Computed values

We ran MACE-MPA-0 (machine-learned potential) on tetragonal InIrO4 [I41md, tetragonal] and found that its cell volume V (24 atoms) is 293.7 Å³. We ran MACE-MPA-0 (machine-learned potential) on trigonal OTi3 [P312, trigonal] and found that its cell volume V (Z = 6) is 325.2 Å³ and its volume per atom is 13.55 Å³. When hexagonal Ba2Cd6Sn3 [P-62m, hexagonal] is calculated with r2SCAN, the cell volume V (11 atoms) is 317.1 Å³ and the volume per atom is 28.83 Å³. We ran r2SCAN on orthorhombic Ba2Ga3Sn [Pmm2, orthorhombic] and found that its cell volume V is 182.3 Å³ and its number of atoms in the cell is 6. We ran optB88-vdW on monoclinic CuLiO2 [C2/m, monoclinic] and found that its cell volume V (Z = 2) is 77.52 Å³ and its volume per atom is 9.690 Å³. When orthorhombic BaO2Zn [Cmcm, orthorhombic] is calculated with r2SCAN, the cell volume V (Z = 4) is 248.4 Å³ and the volume per atom is 15.52 Å³. When rhombohedral Cl6GeLiNaPb [R3, rhombohedral] is calculated with r2SCAN, the cell volume V (hexagonal axes) is 805.8 Å³, the number of atoms in the cell is 30 and the volume per atom is 26.86 Å³. When rhombohedral Al9CuMg2Nb4Sc2Zr2 [R-3m, rhombohedral] is calculated with PBEsol, the cell volume V (hexagonal axes) is 1034 Å³ and the number of formula units Z is 3. We ran r2SCAN+rVV10 on monoclinic As3K5Sn [P21/c, monoclinic] and found that its cell volume V (Z = 4) is 1142 Å³. When trigonal Br6Cs2Ta [P-3m1, trigonal] is calculated with r2SCAN, the cell volume V (9 atoms) is 316.9 Å³. We ran MACE-MPA-0 (machine-learned potential) on monoclinic As2In5Sb3 [C2/m, monoclinic] and found that its cell volume V is 531.1 Å³ and its number of formula units Z is 2. We ran r2SCAN+U on monoclinic O7Ti2V2 [C2/m, monoclinic] and found that its cell volume V is 266.6 Å³ and its number of atoms in the cell is 22. We ran r2SCAN+rVV10 on trigonal InSb [P-3m1, trigonal] and found that its cell volume V (Z = 6) is 419.9 Å³ and its volume per atom is 34.99 Å³. When orthorhombic As2Mo [Cmc21, orthorhombic] is calculated with r2SCAN, the cell volume V (Z = 4) is 205.0 Å³. We ran HSE06+D3(BJ) on monoclinic NbPtS3Se [Pm, monoclinic] and found that its cell volume V is 107.8 Å³, its number of atoms in the cell is 6 and its volume per atom is 17.96 Å³. We ran PBEsol on tetragonal AlCu2Ta [P4mm, tetragonal] and found that its cell volume V (Z = 1) is 54.80 Å³ and its volume per atom is 13.70 Å³. We ran r2SCAN+D3(BJ) on tetragonal CO2 [P42/mnm, tetragonal] (remark: doubtful: two programs disagree under rVV10) and found that its cell volume V is 83.87 Å³, its number of formula units Z is 2 and its volume per atom is 13.98 Å³. When triclinic C16H11Cl3O5 [P-1, triclinic] is calculated with r2SCAN+rVV10, the cell volume V (70 atoms) is 749.0 Å³. We ran r2SCAN on tetragonal NRhSr2Zn [P4/mmm, tetragonal] and found that its cell volume V is 110.1 Å³, its number of atoms in the cell is 5 and its volume per atom is 22.01 Å³. When Cr4FeGaSi2 [I4/mcm] is calculated with r2SCAN, the cell volume V (Z = 4) is 416.6 Å³. When orthorhombic RbSb [P212121, orthorhombic] is calculated with vdW-DF3-opt2, the cell volume V (16 atoms) is 667.2 Å³. We ran LDA on monoclinic GeS3SeSn [Pm, monoclinic] and found that its cell volume V is 125.6 Å³ and its number of formula units Z is 1. We ran PBEsol on monoclinic C4Hf2VW [C2/m, monoclinic] and found that its cell volume V is 172.4 Å³ and its number of atoms in the cell is 16. We ran PBEsol on sinoite (N2OSi2) and found that its cell volume V is 239.8 Å³ and its number of atoms in the cell is 20.